Calculated properties

formula & symmetry & functional & result \\
\hline
V$_{4}$GaGeC$_{2}$ & P-6m2, hexagonal & r2SCAN meta-GGA & cell volume 94.03 Å³; number of atoms in the cell 8 \\
RhCo$_{6}$Ni & Pm, monoclinic & PET-OMat-S (machine-learned potential) & volume of the conventional unit cell 90.72 Å³; number of atoms in the cell 8 \\
Pt$_{7}$InP$_{2}$ & I4/mmm, tetragonal & r2SCAN meta-GGA & cell volume V 314.0 Å³; number of formula units Z 2 \\
TaNbNi$_{6}$ & Cmmm, orthorhombic & r2SCAN meta-GGA & unit cell volume 192.7 Å³; number of formula units Z 2 \\
PdCu4 & P42/m & r2SCAN meta-GGA & unit cell volume 244.4 Å³; number of atoms in the cell 20 \\
Nb$_{3}$NiSi$_{3}$ & C2/m, monoclinic & r2SCAN meta-GGA & unit cell volume 406.8 Å³; number of atoms in the cell 28 \\
Zr4GeSb2 & I4/mcm & DFT (PBE) & volume of the conventional unit cell 640.6 Å³; number of formula units Z 4 \\
NaLiGe4O9 & Pca21 & r2SCAN meta-GGA & unit cell volume (Z = 4) 696.6 Å³ \\
Ba$_{3}$LaNb$_{3}$O$_{12}$ & R3m, rhombohedral & r2SCAN meta-GGA & unit-cell volume (hexagonal axes) 792.9 Å³; number of atoms in the cell 57 \\
SrNi2Ge & P63/mmc & r2SCAN meta-GGA & cell volume (Z = 2) 152.2 Å³ \\
In$_{3}$C & P2$_{1}$/m, monoclinic & r2SCAN meta-GGA & volume of the conventional unit cell 1434 Å³; number of atoms in the cell 64 \\
Y$_{2}$AgF$_{8}$ & C2/m, monoclinic & HSE06 hybrid DFT & volume of the conventional unit cell 326.1 Å³; number of atoms in the cell 22; volume per atom 14.82 Å³ \\
AlSnAsO$_{6}$ & P312, trigonal & r2SCAN meta-GGA & conventional cell volume (Z = 1) 88.47 Å³ \\
TaNbRe$_{2}$ & C2/m, monoclinic & r2SCAN meta-GGA & unit cell volume 129.2 Å³; number of formula units Z 2; volume per atom 16.15 Å³ \\
Mg$_{2}$Bi$_{2}$O$_{7}$ & C2/m, monoclinic & MACE-MPA-0 (machine-learned potential) & conventional cell volume 343.6 Å³; number of atoms in the cell 22 \\
TaAl$_{2}$ & Pmmn, orthorhombic & MACE-MPA-0 (machine-learned potential) & volume of the conventional unit cell 99.08 Å³; number of atoms in the cell 6 \\
CGe$_{9}$Si$_{2}$ & P3m1, trigonal & DFT (PBEsol) & volume of the conventional unit cell 245.3 Å³; number of formula units Z 1 \\
K$_{2}$ZrClI$_{3}$Br$_{2}$ & Cm, monoclinic & DFT (PBEsol) & volume of the unit cell 643.2 Å³; number of atoms in the cell 18 \\
CaZn$_{2}$Si$_{2}$ & I4/mmm, tetragonal & r2SCAN meta-GGA & unit cell volume (Z = 2) 178.8 Å³ \\
Na$_{4}$(O$_{2}$)(OH)$_{2}$ & I4/mmm, tetragonal & r2SCAN+rVV10 & unit cell volume 238.0 Å³; number of formula units Z 2 \\
o-hafnium dioxide & Pca2$_{1}$, orthorhombic & r2SCAN meta-GGA & unit cell volume 133.6 Å³; number of formula units Z 4 \\
Th₆IrCl₁₅ & #229 & r2SCAN+rVV10 & cell volume 1415 Å³; number of formula units Z 2 \\
CaZnSi & Cmcm & PET-OMat-S (machine-learned potential) & volume of the conventional unit cell (12 atoms) 253.8 Å³ \\
YGa & Cmcm, orthorhombic & PET-OMATPES (a learned potential that was trained on r2SCAN), at its own relaxed structure and not DFT's & volume of the unit cell 191.3 Å³; number of formula units Z 4 \\